Simulation summary

Crystal & Space group & Case & Theory & Remark & Result \\
\hline
Ca$_{3}$Ni$_{2}$Ga$_{4}$ & C2/m & - & DFT-r2SCAN & - & bulk elastic modulus 62 GPa \\
CsYSnI6 & P312 & - & r2SCAN+rVV10 & - & electron density-of-states effective mass 4.3 m_0; electron effective density of states (Nc) at 300 K 2.2e+20 cm^-3; CB1–CB2 separation 0.11 eV; hole effective mass m$_{h}$* 3.8 m_0; hole density-of-states effective mass 4.2 m_0; effective density of states for holes at T = 300 K 2.1e+20 cm^-3 \\
LaMg$_{2}$GaN & Cmcm & - & DFT-r2SCAN & - & reflectance at 450 nm 46 %; reflectance at 550 nm 46 %; reflectance at 633 nm 50 %; reflectance at 650 nm 51 % \\
Au$_{2}$(SeO$_{3}$)$_{2}$(SeO$_{4}$) & Cmc2$_{1}$ & (0 1 0) slab, outermost layer Au$_{2}$Se$_{2}$O$_{4}$, subsurface Se, from the bulk band edges & DFT-HSE06 & - & surface IP 8.53 eV \\
NiInSn & Ima2 & - & HSE12s & - & calculated VBM–CBM gap 0.00 eV \\
amorphous Si$_{0.53}$Al$_{0.47}$O$_{1.2}$N$_{0.38}$ & - & - & r2SCAN+rVV10 & a learned potential made the glass & mass density ρ$_{m}$ 2.828 g/cm^3; Young modulus 130.322 GPa; average coordination number of the cations 4.169; average bond length d$_{avg}$ 1.742 Å; formation energy E$_{f}$ -2.541 eV atom⁻¹ \\
Bi$_{2}$CrAlO$_{6}$ & R3 & lattice parameters set to Bi$_{2}$CrGaO$_{6}$ values & DFT-PBEsol & - & minimum optical phonon frequency ω$_{min}$ at the Γ point (imaginary modes negative) 76.58 1/cm \\
Ni2(SeO3)(SeO4) & Cm & - & r2SCAN+U+rVV10 & elastically unstable & mass per unit volume 3.78 g/cm^3 \\
Ba$_{2}$NiCuZn$_{6}$ & Fm$\bar{3}$m & - & DFT-r2SCAN & - & imaginary dielectric function ε$_{2}$ (interband only) at 0.5 eV 8.7; imaginary dielectric function ε$_{2}$ (interband only) at 0.75 eV 27; imaginary dielectric function ε$_{2}$ (interband only) at 1 eV 10; imaginary dielectric function ε$_{2}$ (interband only) at 1.25 eV 8.9; imaginary dielectric function ε$_{2}$ (interband only) at 1.5 eV 11; imaginary dielectric function ε$_{2}$ (interband only) at 2 eV 27 \\
CoGaNbS$_{4}$ & P2/m & - & r2SCAN+rVV10 & - & net spin moment 0.02 μ_B/atom \\
Rb$_{2}$SrUS$_{4}$ & P2/m & - & r2SCAN+rVV10 & - & E$_{f}$ -1.91 eV atom⁻¹ \\
VCoB & P$\bar{6}$2m & - & DFT-r2SCAN & - & m(V) 0.47 μ_B; m(Co) 1.13 μ_B \\
CuAu$_{2}$TaTe$_{4}$ & P$\bar{4}$2m & temperature: 300 & DFT-r2SCAN & - & phonon thermal conductivity κ$_{ph}$ in the direction where it is highest, from the Boltzmann equation with r2SCAN at 300 K 2.34 W/(m·K); average LTC at 300 K excluding isotope scattering, from r2SCAN Boltzmann transport calculations 2.23 W/(m·K); proportion of heat-carrying phonon scattering due to four-phonon interactions in an r2SCAN BTE calculation at 300 K 13.1 %; Λ$_{50}$ at 300 K (phonon BTE, r2SCAN) 135.6 nm; lattice contribution to the thermal conductivity along a at 300 K (Boltzmann transport, r2SCAN functional) 2.16 W/(m·K); lattice contribution to the thermal conductivity along b at 300 K (Boltzmann transport, r2SCAN meta-GGA) 2.16 W/(m·K) \\
CaCuGa6 & P4/mmm & - & DFT-r2SCAN & - & bare plasma frequency ω$_{pl}$ 5.40 eV; root-mean-square Fermi velocity 9.26 ×10⁵ m/s; product of electrical resistivity ρ and carrier mean free path λ 16.7 ×10⁻¹⁶ Ω m²; ħω_p,min 4.06 eV; ω$_{p}$,max 5.96 eV; figure of merit ρλ along the optimal transport axis 14.1 ×10⁻¹⁶ Ω m² \\
Rb$_{2}$CdPb & Cmcm & - & DFT-r2SCAN & - & m$_{e}$* along c 0.35 m_0; electron mass parallel to the a-axis 0.52 m_0; electron effective mass m$_{e}$* along the b direction 1.2 m_0 \\
IrF3 & R-3c & at 300 K & DFT-r2SCAN & - & 50% quantile of the κ$_{L}$-weighted phonon frequency distribution for a 100 nm grain size 83 1/cm; 90% quantile of the κ$_{L}$-weighted phonon frequency distribution for a 100 nm grain size 152 1/cm \\